Calculated properties

[r2SCAN+rVV10 shifted to the HSE06 gap] BaPuCl6 (R-3): long-wavelength index of refraction = 1.77, high-frequency dielectric constant ε∞ = 3.13, RI at 589 nm = 1.81, long-wavelength birefringence = 0.028, birefringence at a wavelength of 589 nm = 0.037, constringence = 22
[r2SCAN+rVV10] Ba4MnP4 (P4_2/nmc): net magnetization = 0.33 Bohr magnetons per atom
[r²SCAN] GaGeO3 (P-31m): crystal density = 5.018 g/cm³, mean NN distance = 1.893 angstrom, lattice parameter a = 4.882 angstrom, c-axis lattice parameter = 6.103 angstrom, average of the 6 shortest interatomic distances from the Ge site = 1.886 angstrom
[HSE] uranium disilicide (Cmmm): calculated band-gap energy = 0.00 eV
[r²SCAN] Ti2Rh5Al (Pbam): incompressibility = 231 GPa
[r²SCAN] PtSbSe (P2_13), (001) surface plane, thickness t = 12.7 Å: E_vac − EF = 4.83 eV
[r2SCAN+rVV10 with HSE06 band edges] LaSb3Te6 (P21/m), N on Te's site, site 2e at 0.6 0.25 0.92, in the growth that favours it most: defect formation energy at the valence band maximum (q = 0) = 2.27 eV, defect formation energy at the valence band maximum (q = -1) = 2.27 eV
[PBEsol0] Rb3BAs2 (C2/c), under 1.5 GPa pressure: softest optical mode frequency at q = 0 (negative if unstable) = 47.80 cm-1
[r²SCAN] KNi2P4 (I4/mmm): crystal density = 3.91 g/cm³, decomposition energy ΔEd (compound minus competing phases) = 30 meV atom⁻¹, atomisation energy per atom = 3.87 eV atom⁻¹, total DOS at the Fermi energy = 0.48 per eV per atom
[r²SCAN] LaInO3 (P21/m), at 600 K: median group speed of heat-carrying modes in the direction of best heat conduction = 2.4 km s⁻¹, median τ of heat-carrying phonons along the κ_max direction = 6.7 ps
[r2SCAN+rVV10] KTiO(NO3)3 (P2_1): modulus of rigidity (G) = 9 GPa, modulus of elasticity = 22 GPa
[r²SCAN] Sr4Al3Ge (Pmm2): avg. Bader charge (Sr) = 1.30 e, avg. Bader charge (Al) = -1.01 e, avg. Bader charge (Ge) = -2.17 e